We ran r2SCAN+rVV10 on Sc₂C(0001) deposited on Pb₂ZrTiO₆(100) [perovskite (110)] and found that its shortest distance across is 2.07 Å and its interface dipole is 0.82 eV.
When Sr₂CuO₃ in Immm, #71 is calculated with r2SCAN, the energy above hull is 0.0 meV/atom, the cohesive energy is 4.99 eV/atom and the density is 5.48 g/cm³.
We ran r2SCAN on cubic KSbF₆ and found that its bulk modulus is 20 GPa.
When NdIr₂Cd in Pmma, #51 is calculated with HSE12s, the density of states within about 0.2 eV of the Fermi level is 0.541 states/eV per atom.
When Gd₂AlGe₂ in C2/c, #15 is calculated with r2SCAN, the log moment slope with log volume is 0.02 and the hydrostatic bulk modulus is 81.4 GPa.
When AgAuN₄Te₂ in P1̄, #2 (uniaxial [010] strain of +0.75%) is calculated with rVV10, the lowest optical phonon at the zone centre (negative if imaginary) is 40.15 cm⁻¹.
When MgMn₂O₄ in P2₁, #4 is calculated with r2SCAN+U, the nearest neighbours (Mn–O) is 1.90 Å and the nearest neighbours (Mg–O) is 2.03 Å.
We ran r2SCAN on Ca₂Ir₂In₃ in C2/m, #12 and found that its resistivity times mean free path along worst axis is 34.7 ×10⁻¹⁶ Ω m².
When a N substitutional in hexagonal diamond Si in P6₃/mmc, #194 is calculated with r2SCAN with HSE06 band edges, the transition level above valence band (+1/0) is 0.39 eV, the transition level below conduction band (+1/0) is 0.58 eV, the transition level above valence band (0/-1) is 0.46 eV and the transition level below conduction band (0/-1) is 0.51 eV. Experiment gives Si (Fd-3m) a defect level below the conduction band of 0.045 eV (for N, donor, electrical) and a defect level below the conduction band of 0.19 eV (for N, donor, off-center substitutional).
We ran r2SCAN on LiN₃ in C2/m, #12 and found that its elastic constant (C11) is 73.2 GPa, its elastic constant (C12) is 21.1 GPa, its elastic constant (C13) is 15.4 GPa, its elastic constant (C22) is 58.6 GPa, its elastic constant (C23) is 21.3 GPa and its elastic constant (C33) is 151 GPa.
When Ru2PdGa3 in P4/mmm is calculated with r2SCAN, the volume is 13.8 Å³ per atom.
We ran r2SCAN on Bi-doped CoSi₂/Si(001) interface with a half-filled Co plane (Bi on Si site) (1.69×10¹⁴ cm⁻²) (remark: the contact is strongly strained; the reference site may not be converged; an idealized interface; this method failed its lab check) and found that its segregation energy (from the interior of Si) is -1.05 eV, its segregation energy (from the interior of CoSi2) is -2.41 eV and its partition energy (inside CoSi2 less inside Si) is 1.36 eV.